At the r2SCAN level, the neutral Ba vacancy in BaFe₂OS₂ (space group Pmmn, no. 59) (Ba-rich regime) shows an E_f (unrelaxed) of 4.85 eV. According to r2SCAN+rVV10, the neutral Se vacancy in La₆P₂SSe₃ (space group C2/m, no. 12) (4i, frac. coords. 0.33 0 0.67, μ_Se at the Se-rich limit) has an E_f (unrelaxed) of 5.15 eV. At the r2SCAN level, the neutral Ge vacancy in L12 GeNi₃ (space group Pm-3m, no. 221) (Ge-rich regime) shows an E_f (unrelaxed) of 3.04 eV. At the r2SCAN level, the neutral Fe vacancy in B₂Fe₄MnP (space group I4/mcm, no. 140) (Fe-rich regime) shows an E_f (unrelaxed) of 1.57 eV and a change in total magnetic moment of -3.4 Bohr magnetons. According to r2SCAN, a neutral In vacancy in Sc3In (space group Pm-3m) (In-rich) has an E_f (unrelaxed) of 3.74 eV and a change in total magnetic moment of 2.6 Bohr magnetons. According to r2SCAN, the neutral O vacancy in X1-LSO (Wyckoff 4e, x = 0.36, y = 0.06, z = 0.68, oxygen-rich growth conditions) has an E_f (unrelaxed) of 6.47 eV and a change in total magnetic moment of 0.0 Bohr magnetons. According to r2SCAN, the neutral C vacancy in rock-salt hafnium carbide (space group Fm-3m, no. 225) (C-rich regime) has an E_f (unrelaxed) of 2.13 eV. At the r2SCAN level, a neutral Ta vacancy in GdTa7O19 (space group P-6c2) (site 12l at 0.03 0.33 0.16, Ta-rich) shows an E_f (unrelaxed) of 20.51 eV and a change in total magnetic moment of -1 Bohr magnetons. According to r2SCAN, a neutral O vacancy in Mg3CdO4 (space group Pmn21) (site 2a at 0 0.2 0.63, O-rich) has an E_f (unrelaxed) of 5.52 eV and a change in total magnetic moment of 0.0 Bohr magnetons. According to r2SCAN, the neutral In vacancy in BaIn₉Ir₂ (space group P6/mmm, no. 191) (In-rich growth, Wyckoff site 6m at (0.21, 0.41, 0.5)) has an E_f (unrelaxed) of 1.59 eV and a change in total magnetic moment of 0.0 Bohr magnetons. According to r2SCAN, the neutral La vacancy in LaSn (space group Cmcm, no. 63) (La-rich regime) has an E_f (unrelaxed) of 3.08 eV. At the r2SCAN level, a neutral O vacancy in KHo(CO3)2 (space group C2/c) (site 8f at 0.23 0.02 0.62, O-rich) shows an E_f (unrelaxed) of 5.02 eV and a net magnetic moment change without the 4f contribution of 0.0 Bohr magnetons. According to r2SCAN+rVV10, the neutral Y vacancy in Ba₂GaS₅Y (space group P-1, no. 2) (Y-rich regime) has an E_f (unrelaxed) of 10.59 eV and a change in total magnetic moment of 1 Bohr magnetons. According to r2SCAN, a neutral Li vacancy in Li4Ta3NbO12 (space group R3) (site 3a at 0 0 0.25, Li-rich) has an E_f (unrelaxed) of 5.90 eV. At the r2SCAN level, the neutral Ti vacancy in Fe₄ScTi (space group F-43m, no. 216) (Ti-rich regime) shows an E_f (unrelaxed) of 4.40 eV and a change in total magnetic moment of 1.2 Bohr magnetons. According to r2SCAN, a neutral O vacancy in BaIr2O6 (space group P-31m) (O-rich) has an E_f (unrelaxed) of 3.20 eV and a change in total magnetic moment of 0.0 Bohr magnetons. At the r2SCAN level, a neutral S vacancy in CuHg2AlS4 (space group I-4) (S-rich) shows an E_f (unrelaxed) of 3.61 eV and a change in total magnetic moment of 0.0 Bohr magnetons. At the r2SCAN level, the neutral Si vacancy in C40 tantalum disilicide (Si-rich regime) shows an E_f (unrelaxed) of 2.38 eV and a change in total magnetic moment of 0.0 Bohr magnetons. At the r2SCAN level, the neutral Ca vacancy in CaIrO₆Sr₃ (space group R-3c, no. 167) (Ca-rich regime) shows an E_f (unrelaxed) of 6.63 eV and a change in total magnetic moment of 2 Bohr magnetons. At the r2SCAN level, a neutral P vacancy in Zr2CoP (space group P21/m) (P-rich) shows an E_f (unrelaxed) of 4.57 eV and a change in total magnetic moment of 0.1 Bohr magnetons. According to r2SCAN, the neutral Mo vacancy in kappa-phase Mo₄NiZr₉ (Wyckoff position 2a at (0, 0, 0), Mo-rich limit) has an E_f (unrelaxed) of 3.30 eV. At the r2SCAN level, a neutral W vacancy in NbW5Mo4 (space group P4/mmm) (site 1d at 0.5 0.5 0.5, W-rich) shows an E_f (unrelaxed) of 3.29 eV and a change in total magnetic moment of 0.0 Bohr magnetons. At the r2SCAN level, the neutral Cu vacancy in AlCuS₄Zn₂ (space group I-42m, no. 121) (Cu-rich regime) shows an E_f (unrelaxed) of 1.10 eV. According to r2SCAN, a neutral Al vacancy in AlRuO4 (space group P21/c) (Al-rich) has an E_f (unrelaxed) of 12.28 eV.